DFT results

[PBEsol] GST124 (GeSb2Te4) in R-3m: volume of the conventional unit cell (hexagonal axes) = 604.3 Å³, number of atoms in the cell = 21, volume per atom = 28.78 Å³
[BEEF-vdW] Rh3NiAl4 in P4/mmm: volume of the conventional unit cell = 106.4 Å³, number of formula units Z = 1, volume per atom = 13.30 Å³
[RPBE] K3Ta2AsS11 in Cc (remark: it relaxed far from the starting structure): volume of the conventional unit cell = 2153 Å³, number of atoms in the cell = 68, volume per atom = 31.66 Å³
[r²SCAN+rVV10] Zr5RuSb2 in I4/mcm: volume of the conventional unit cell = 687.7 Å³, number of formula units Z = 4
[optB88-vdW] CsRbH2 in R3m: volume of the conventional unit cell (hexagonal axes, 12 atoms) = 348.7 Å³
[r²SCAN+U] K3NpO2F5 in I41/a: volume of the conventional unit cell (Z = 8) = 1492 Å³
[r²SCAN+rVV10] CaMnI4 in C2/m: volume of the conventional unit cell = 442.1 Å³, number of atoms in the cell = 12
[PBEsol] CdHg3ZnTe5 in R3m: volume of the conventional unit cell (hexagonal axes) = 993.2 Å³, number of atoms in the cell = 30, volume per atom = 33.11 Å³
[PBE] SnSi2 in P6/mmm: volume of the conventional unit cell = 62.28 Å³, number of atoms in the cell = 3
[r2SCAN] NiAgCu2Al6 in Cm: volume of the conventional unit cell (20 atoms) = 300.0 Å³
[r2SCAN] sodium thiosulfate (Na2S2O3) in Cmc21: volume of the conventional unit cell (28 atoms) = 434.6 Å³
[r²SCAN+rVV10] K2CaCdAs2 in P-4m2: volume of the conventional unit cell (Z = 1) = 174.4 Å³, volume per atom = 29.07 Å³
[r2SCAN] Zr2AgGa in Pmm2: volume of the conventional unit cell (Z = 1) = 77.41 Å³
[PBEsol] zinc-blende GaAs in F-43m: volume of the conventional unit cell (Z = 4) = 181.5 Å³
[r2SCAN] Rb2HgZn3F12 in P21/m: volume of the conventional unit cell = 540.4 Å³, number of formula units Z = 2
[PBEsol] LaRu2B2 in Fddd: volume of the conventional unit cell (40 atoms) = 591.5 Å³
[r²SCAN+rVV10] MnSI in Pmmn: volume of the conventional unit cell = 157.4 Å³, number of formula units Z = 2
[r2SCAN] Sr2Bi in I4/mmm: volume of the conventional unit cell = 474.1 Å³, number of formula units Z = 4, volume per atom = 39.51 Å³
[r²SCAN+rVV10] Cd17Br32 in R-3m: volume of the conventional unit cell (hexagonal axes, 147 atoms) = 4234 Å³
[LDA] LaAg2Al3 in P6/mmm: volume of the conventional unit cell = 113.4 Å³, number of formula units Z = 1
[r2SCAN] MgIrGa in I4mm: volume of the conventional unit cell (6 atoms) = 90.52 Å³
[PET-OMat-S (machine-learned potential)] ScGe3B3 in R3m: volume of the conventional unit cell (hexagonal axes, Z = 3) = 355.0 Å³
[r²SCAN+U] RbMnPuBr6 in P-31c: volume of the conventional unit cell (Z = 2) = 687.8 Å³
[GAM] CaSiS3 in Pm-3m: volume of the conventional unit cell = 96.63 Å³, number of atoms in the cell = 5
[r2SCAN] Zr6ScGa2P3 in C2/m: volume of the conventional unit cell (24 atoms) = 488.5 Å³, volume per atom = 20.36 Å³
[PET-MAD-S 1.6 (machine-learned potential)] stannite copper zinc germanium selenide: volume of the conventional unit cell = 349.6 Å³, number of atoms in the cell = 16, volume per atom = 21.85 Å³
[optPBE-vdW] monoclinic double perovskite Sr2CrSbO6 in C2/m: volume of the conventional unit cell (20 atoms) = 253.7 Å³
[r2SCAN] CaYNi4Si4 in P4mm: volume of the conventional unit cell (Z = 1) = 147.9 Å³
[r2SCAN] Ta8Ru3Cd in P4/mmm: volume of the conventional unit cell = 204.8 Å³, number of formula units Z = 1
[r²SCAN+rVV10] K2Sc2Bi2S in I4/mmm: volume of the conventional unit cell = 433.2 Å³, number of atoms in the cell = 14
[r2SCAN] B11 TiAg in P4/nmm: volume of the conventional unit cell (Z = 2) = 67.52 Å³
[r²SCAN+rVV10] GeTeCl in P-1: volume of the conventional unit cell = 171.1 Å³, number of formula units Z = 2